According to r2SCAN+rVV10, Rb₂NbI₆ (C2/m) has a volume of 40.5 Å³ per atom.
At the vdW-DF3-opt2 level, K₂AgSbO₄ (I4̄) (-1% biaxial strain parallel to (001)) shows a volume of 18.0 Å³ per atom.